DFT results

r²SCAN gives AlB2-type VB2 [P6/mmm] a ρ of 5.18 g/cm3, an energy relative to the most stable decomposition products of -61 meV per atom, an energy of cohesion of 6.46 eV/atom and a N(EF) of 0.39 per eV per atom. Measurements on VB2 (P6/mmm) find a density of 5.07 g/cm³ (hexagonal, theoretical (X-ray) density) and a cohesive energy of 6.43 eV per atom (hexagonal, atomization energy from thermochemical data at 298 K).
PBEsol gives Lu [P63/mmc] an intrinsic resistivity at 300 K of 38.1 μΩ cm. Measurements on Lu (P63/mmc) find a resistivity of 59 μΩ cm (298 K).
r2SCAN+rVV10 predicts that Cs2Mn2Se4Zn [P4_2/nnm] has a maximum altermagnetic splitting ΔE_max of 0.45 eV, an average altermagnetic spin splitting of 0.064 eV and an energy of the lowest non-altermagnetic order relative to the lowest altermagnetic order of 0.2 meV per magnetic atom.
PBEsol gives B2 PdCu [Pm-3m] (+3% biaxial strain in the (110) plane) an avg. Fermi velocity vF of 3.837 10⁵ m/s, an intraband plasma frequency ωp (isotropic average) of 5.857 eV, a bulk resistivity × MFP, directional mean of 9.102 10⁻¹⁶ Ω m², an elastic strain energy of 19.79 meV per atom and an avg. in-plane stress (+ = tension) of 7.578 GPa.
r²SCAN gives BaO6SnTi2 [P4mm] a theoretical E_gap of 1.19 eV.
r2SCAN+rVV10 predicts that Cs2Po [P4_2/mnm] has a net spin moment of 0.00 μB/atom.
PBEsol gives MoN2Ti [P-6m2] a volume per atom of 9.7 Å3/atom.
PBEsol gives ErRu2Zr [P4/mmm] (remark: 4f levels left out) a theoretical E_gap of 0.00 eV.
r2SCAN+rVV10 predicts that BaS2Sn [R-3m] has a formation energy from the elements of -1.38 eV/atom.
PBEsol predicts that Ru (ruthenium metal) (under 1.5 GPa) has an incompressibility of 357 GPa. Experiment gives Ru (hcp, P63/mmc) at ambient pressure a bulk modulus of 320.8 GPa.
r²SCAN gives AgCuPt [F-43m] (remark: doubtful) an avg. Fermi velocity vF of 4.350 10⁵ m/s.
PBEsol predicts that C3Ge2Pb [P3m1] (remark: doubtful) has an average ε∞ of 10.63 and an orientationally averaged refractive index in the long-wavelength limit of 3.261.